DFT results

orthorhombic Sc6Co2In in Immm | r2SCAN | DOS at E_F: 0.75 per eV per atom